Computed values

Task: estimate the r2SCAN+rVV10 shifted to the HSE06 gap result for Rb3AuS2 (R-3c, rhombohedral).
Answer: refractive index in the long-wavelength limit 1.90, high-frequency dielectric constant ε_∞ 3.62, real refractive index (589 nm) 1.98, static electronic birefringence 0.278, 589 nm birefringence 0.331 and Abbe value 16

Task: estimate the r2SCAN+rVV10 shifted to the HSE06 gap result for NaLi2CuBr4 (I-42m, tetragonal).
Answer: refractive index in the long-wavelength limit 1.70, high-frequency dielectric constant ε_∞ 2.90, real refractive index (589 nm) 1.73, static electronic birefringence 0.008, 589 nm birefringence 0.009 and Abbe value 35

Q: What does r2SCAN+rVV10 shifted to the HSE06 gap give for C10H8F3NO (P-1, triclinic)?
A: The refractive index in the long-wavelength limit is 1.72, the high-frequency dielectric constant ε_∞ is 2.96, the real refractive index (589 nm) is 1.77, the static electronic birefringence is 0.366, the 589 nm birefringence is 0.432 and the Abbe value is 20.

Task: estimate the r2SCAN shifted to the HSE06 gap result for Ca3Ga2Sn2SiO12 (I41/acd, tetragonal).
Answer: refractive index in the long-wavelength limit 1.81, high-frequency dielectric constant ε_∞ 3.26, real refractive index (589 nm) 1.83, static electronic birefringence 0.001, 589 nm birefringence 0.001 and Abbe value 48

Q: What does r2SCAN shifted to the HSE06 gap give for BiInV2O8 (P-3m1, trigonal)?
A: The refractive index in the long-wavelength limit is 2.07, the high-frequency dielectric constant ε_∞ is 4.29, the real refractive index (589 nm) is 2.14, the static electronic birefringence is 0.090, the 589 nm birefringence is 0.079 and the Abbe value is 22.

Task: estimate the r2SCAN+rVV10 shifted to the HSE06 gap result for Ba2SnSe3F2 (Pnma, orthorhombic).
Answer: refractive index in the long-wavelength limit 2.25, high-frequency dielectric constant ε_∞ 5.05, real refractive index (589 nm) 2.39, static electronic birefringence 0.124, 589 nm birefringence 0.146 and Abbe value 9.5

Q: What does r2SCAN+rVV10 shifted to the HSE06 gap give for Cs2AgNp3S8 (P1, triclinic)?
A: The refractive index in the long-wavelength limit is 2.62, the high-frequency dielectric constant ε_∞ is 6.85, the real refractive index (589 nm) is 2.24, the static electronic birefringence is 0.654, the 589 nm birefringence is 0.134 and the direct optical absorption onset E_onset at 1 μm⁻¹ is 0.91 eV.

Task: estimate the r2SCAN+rVV10 shifted to the HSE06 gap result for Tl3BiSc2Te6 (C2/m, monoclinic).
Answer: refractive index in the long-wavelength limit 3.62, high-frequency dielectric constant ε_∞ 13.1, real refractive index (589 nm) 5.20, static electronic birefringence 0.093, 589 nm birefringence 0.779 and direct optical absorption onset E_onset at 1 μm⁻¹ 1.61 eV

Q: What does r2SCAN+rVV10 shifted to the HSE06 gap give for Ba2YScS5 (Cmc21, orthorhombic)?
A: The refractive index in the long-wavelength limit is 2.33, the high-frequency dielectric constant ε_∞ is 5.42, the real refractive index (589 nm) is 2.46, the static electronic birefringence is 0.050, the 589 nm birefringence is 0.063 and the Abbe value is 13.

Q: What does r2SCAN shifted to the HSE06 gap give for CaCu2SiS4 (I-42m, tetragonal)?
A: The refractive index in the long-wavelength limit is 2.39, the high-frequency dielectric constant ε_∞ is 5.73, the real refractive index (589 nm) is 2.52, the static electronic birefringence is 0.080, the 589 nm birefringence is 0.093 and the Abbe value is 15.

Q: What does r2SCAN shifted to the HSE06 gap give for Cs2SnF6 (P-3m1, trigonal)?
A: The refractive index in the long-wavelength limit is 1.49, the high-frequency dielectric constant ε_∞ is 2.21, the real refractive index (589 nm) is 1.50, the static electronic birefringence is 0.012, the 589 nm birefringence is 0.013 and the Abbe value is 88.

Q: What does r2SCAN+U shifted to the HSE06 gap give for CoMnP4O12 (C2/c, monoclinic)?
A: The refractive index in the long-wavelength limit is 1.62, the high-frequency dielectric constant ε_∞ is 2.62, the real refractive index (589 nm) is 1.63, the static electronic birefringence is 0.026, the 589 nm birefringence is 0.027 and the Abbe value is 74.

Q: What does r2SCAN shifted to the HSE06 gap + spin-orbit coupling give for tetragonal CsPb2Br5?
A: The refractive index in the long-wavelength limit is 2.20, the high-frequency dielectric constant ε_∞ is 4.85, the real refractive index (589 nm) is 2.33, the static electronic birefringence is 0.090, the 589 nm birefringence is 0.114 and the Abbe value is 12.

Task: estimate the r2SCAN shifted to the HSE06 gap + spin-orbit coupling result for Na4LiAt5 (R-3m, rhombohedral).
Answer: refractive index in the long-wavelength limit 2.06, high-frequency dielectric constant ε_∞ 4.25, real refractive index (589 nm) 2.19, static electronic birefringence 0.001, 589 nm birefringence 0.001 and direct optical absorption onset E_onset at 1 μm⁻¹ 2.57 eV

Q: What does r2SCAN shifted to the HSE06 gap + spin-orbit coupling give for RbPb2YF8 (Pmmm, orthorhombic)?
A: The refractive index in the long-wavelength limit is 1.67, the high-frequency dielectric constant ε_∞ is 2.79, the real refractive index (589 nm) is 1.69, the static electronic birefringence is 0.019, the 589 nm birefringence is 0.020 and the Abbe value is 40.

Task: estimate the r2SCAN shifted to the HSE06 gap result for CmSiBO5 (P31, trigonal).
Answer: refractive index in the long-wavelength limit 1.76, high-frequency dielectric constant ε_∞ 3.11, real refractive index (589 nm) 1.78, static electronic birefringence 0.016, 589 nm birefringence 0.016 and Abbe value 78